DFT results

1. Cu$_{4}$MnS$_{4}$ (P$\bar{4}$3m): r2SCAN unit cell volume (9 atoms) 153.2 Å³, volume per atom 17.02 Å³
2. Tl3Mg (P63/mmc): PBE cell volume 227.0 Å³, number of formula units Z 2
3. Pb$_{4}$SnSe$_{2}$Te$_{3}$ (R3m): HSE06 unit-cell volume (hexagonal axes) 958.2 Å³, number of atoms in the cell 30
4. LaFI$_{2}$ (P6$_{3}$/mmc): BLYP+D3(BJ) unit-cell volume (Z = 2) 243.5 Å³
5. niobium phosphide (P$\bar{6}$m2): PET-OMAD-S (machine-learned potential) unit cell volume (Z = 1) 31.07 Å³
6. YScN$_{2}$ (C2/m): MACE-MPA-0 (machine-learned potential) volume of the unit cell (16 atoms) 211.5 Å³, volume per atom 13.22 Å³
7. Mn$_{2}$Fe$_{3}$Si$_{5}$ (P4/mnc): r2SCAN unit-cell volume (Z = 4) 503.2 Å³
8. HgZn$_{3}$Se$_{4}$ (P3m1): PBEsol+D3(BJ) volume of the unit cell 184.9 Å³, number of formula units Z 1, volume per atom 23.12 Å³
9. HfZrTiS3Se3 (R3): PET-OMat-S+D3(BJ) (machine-learned potential) unit cell volume (hexagonal axes) 591.6 Å³, number of formula units Z 3
10. Cs$_{2}$MgICl$_{3}$ (Immm): PBEsol volume of the unit cell 490.0 Å³, number of atoms in the cell 14, volume per atom 35.00 Å³
11. NaAgS (Cmme): PBEsol volume of the unit cell 283.0 Å³, number of atoms in the cell 12
12. LiNbN$_{2}$ (Fdd2): r2SCAN+rVV10 unit cell volume (Z = 8) 321.9 Å³, volume per atom 10.06 Å³
13. CaMg$_{7}$O$_{8}$ (P3m1): r2SCAN volume of the conventional unit cell 198.5 Å³, number of atoms in the cell 16, volume per atom 12.41 Å³
14. Ag$_{2}$HfWS$_{6}$ (R3): MACE-MPA-0 (machine-learned potential) volume of the conventional unit cell (hexagonal axes, 30 atoms) 603.3 Å³
15. Ta$_{2}$CoAl$_{3}$ (P6$_{3}$/mmc): r2SCAN unit-cell volume 174.1 Å³, number of atoms in the cell 12
16. Sr$_{3}$Bi$_{2}$Se$_{6}$ (Cmcm): r2SCAN conventional cell volume 1327 Å³, number of formula units Z 4
17. Pd$_{6}$Pt (C2/m): PBEsol unit cell volume 204.3 Å³, number of atoms in the cell 14
18. lithium hexafluorostannate (P$\bar{3}$1m): SG4 cell volume V 98.69 Å³, number of atoms in the cell 9, volume per atom 10.97 Å³
19. AuCu$_{4}$Sb (F$\bar{4}$3m): r2SCAN+SOC unit cell volume (24 atoms) 344.0 Å³, volume per atom 14.33 Å³
20. NbAl$_{2}$ (Fm$\bar{3}$m): revPBE unit cell volume 248.0 Å³, number of atoms in the cell 12
21. C$_{4}$H$_{4}$N$_{6}$S$_{2}$ (C2/c): rVV10 volume of the unit cell (Z = 4) 734.8 Å³
22. HfTiSi$_{2}$ (P2$_{1}$/m): PET-MAD-S 1.6 (machine-learned potential) cell volume 127.4 Å³, number of formula units Z 2
23. Mg$_{2}$Hf$_{2}$SbAs (Cmcm): r2SCAN cell volume V 517.3 Å³, number of atoms in the cell 24
24. Fe$_{2}$Co$_{3}$Ni$_{4}$ (C2/m): SevenNet-0 (machine-learned potential) unit cell volume 198.5 Å³, number of atoms in the cell 18
25. TiRu$_{2}$ (P$\bar{6}$m2): HSE06 cell volume (6 atoms) 84.83 Å³
26. AgLiTaNbO$_{6}$ (R3): MACE-MPA-0 (machine-learned potential) volume of the conventional unit cell (hexagonal axes, Z = 3) 361.2 Å³
27. Cu$_{2}$ZnSiS$_{2}$Se$_{2}$ (C2): PBEsol unit cell volume (16 atoms) 304.9 Å³
28. defect chalcopyrite mercury gallium selenide (I$\bar{4}$): r2SCAN volume of the unit cell (Z = 2) 366.3 Å³
29. rhombohedral molybdenum disulfide: r2SCAN+rVV10 conventional cell volume (hexagonal axes, 9 atoms) 162.0 Å³, volume per atom 18.00 Å³
30. Ru6CoSi7 (P4/mmm): HSE06 unit cell volume 167.2 Å³, number of atoms in the cell 14
31. Ta3O8 (Pmma): r2SCAN unit cell volume 591.2 Å³, number of formula units Z 4
32. Zr$_{3}$Mo$_{3}$P$_{2}$S (P$\bar{6}$2m): PBE volume of the conventional unit cell 143.3 Å³, number of atoms in the cell 9